Task: estimate the r2SCAN result for tetragonal BaSrCa2P2O [I4mm] (ε_[001] = +1%, uniaxial).
Answer: lowest optical phonon frequency at Γ (imaginary shown as negative) 81.66 cm^-1

Task: estimate the PET-OMAD-S (machine-learned potential) result for orthorhombic In4AlP4Sb [Imm2] (ε_[010] = +1.5%, uniaxial).
Answer: lowest optical phonon frequency at Γ (imaginary shown as negative) 41.84 cm^-1

Task: estimate the r2SCAN result for trigonal Al3AsSb2 [P3m1] (at 2 gigapascals).
Answer: lowest optical phonon frequency at Γ (imaginary shown as negative) 48.28 cm^-1, average κL at 300 K 38.78 W m⁻¹ K⁻¹, lattice thermal conductivity κ⊥ (normal to c) at 300 K 41.13 W m⁻¹ K⁻¹, κL,c(300 K) 34.09 W m⁻¹ K⁻¹ and isotropic average of the lattice thermal conductivity tensor at 300 K in the absence of isotopic disorder 39.61 W m⁻¹ K⁻¹

Task: estimate the PBEsol result for Sc6ZnGeN8 [P-42m].
Answer: lowest optical phonon frequency at Γ (imaginary shown as negative) 116.4 cm^-1, mean electronic dielectric constant ε∞ 6.904, average κL at 300 K 14.98 W m⁻¹ K⁻¹, lattice thermal conductivity κ⊥ (normal to c) at 300 K 16.04 W m⁻¹ K⁻¹, κL,c(300 K) 12.87 W m⁻¹ K⁻¹ and isotropic average of the lattice thermal conductivity tensor at 300 K in the absence of isotopic disorder 15.24 W m⁻¹ K⁻¹

Q: What does AM05 give for cubic MgHfNi2 [Fm-3m]?
A: The lowest optical phonon frequency at Γ (imaginary shown as negative) is 139.0 cm^-1.

Q: What does HSE06 give for fct FePt?
A: The lowest optical phonon frequency at Γ (imaginary shown as negative) is 163.5 cm^-1.

Q: What does PET-OMat-S (machine-learned potential) give for rhombohedral Sr2NBr [R3m]?
A: The lowest optical phonon frequency at Γ (imaginary shown as negative) is 67.96 cm^-1, the average κL at 300 K is 2.840 W m⁻¹ K⁻¹, the lattice thermal conductivity κ⊥ (normal to c) at 300 K is 3.525 W m⁻¹ K⁻¹, the κL,c(300 K) is 1.468 W m⁻¹ K⁻¹ and the isotropic average of the lattice thermal conductivity tensor at 300 K in the absence of isotopic disorder is 2.858 W m⁻¹ K⁻¹.

Task: estimate the PBEsol result for MgCd2O3 [P3m1].
Answer: lowest optical phonon frequency at Γ (imaginary shown as negative) 38.08 cm^-1, average κL at 300 K 12.69 W m⁻¹ K⁻¹, lattice thermal conductivity κ⊥ (normal to c) at 300 K 15.00 W m⁻¹ K⁻¹, κL,c(300 K) 8.081 W m⁻¹ K⁻¹ and isotropic average of the lattice thermal conductivity tensor at 300 K in the absence of isotopic disorder 13.21 W m⁻¹ K⁻¹

Task: estimate the PET-OMat-S (machine-learned potential) result for tetragonal LaMnC2 [P41].
Answer: lowest optical phonon frequency at Γ (imaginary shown as negative) 58.67 cm^-1

Q: What does PET-OMAD-S (machine-learned potential) give for orthorhombic Cu2HgGeSe2Te2 [Fmm2] ((010)-plane biaxial strain: +1.6%, cell clamped out of plane)?
A: The lowest optical phonon frequency at Γ (imaginary shown as negative) is 30.13 cm^-1.

Task: estimate the PET-MAD-S 1.6 (machine-learned potential) result for tetragonal LaSiAl3 [I4mm].
Answer: lowest optical phonon frequency at Γ (imaginary shown as negative) 113.8 cm^-1

Q: What does PET-MAD-S 1.6 (machine-learned potential) give for rhombohedral V2S3 [R-3c] (at 6 gigapascals)?
A: The lowest optical phonon frequency at Γ (imaginary shown as negative) is 163.2 cm^-1.